DFT results

Formula & Symmetry & System & Method & Remark & Phonon cutoff energy [meV] \\
\hline
BaAuSn3 & I4mm & - & r2SCAN & - & 20 \\
TaMoC & P4/nmm & - & r2SCAN & - & 84 \\
germanium disulphide & I-42d & p-type transport & PBEsol on HSE06 bands + SOC & The power factor isn't converged with the carriers' mesh of wavevectors & 52 \\
τ-Ti3Ni20B6 & - & - & r2SCAN & - & 71 \\
ZrW2 & Fd-3m & - & PBEsol + SOC & - & 33 \\
hafnium digermanide & Cmcm & - & r2SCAN & - & 31 \\
C15 Laves phase BaPd2 & - & - & r2SCAN & - & 23 \\
antiperovskite SrPt3P & - & - & PBEsol + SOC & - & 54 \\
Ba2PtIrN2 & Pmmm & - & PBEsol + SOC & - & 110 \\
hexagonal germanium(IV) oxide & - & p-type transport & PBEsol on HSE06 bands + SOC & At their thermal speed the carriers would travel less than 0.5 nm between collisions, so transport in bands, which the calculation assumes, doesn't hold & 118 \\
TaW3 & P4/mmm & - & r2SCAN & - & 27 \\
Ti4CO & I41md & - & r2SCAN & - & 86 \\
stibnite diantimony trisulfide & Pnma & p-type transport & PBEsol on HSE06 bands + SOC & - & 42 \\
TaNbC2 & P4/mmm & - & PBEsol + SOC & - & 84 \\
Rh3Si4 & Pnma & - & PBEsol & - & 58 \\
Ti3P-type Ta3Si & - & - & PBEsol & - & 53 \\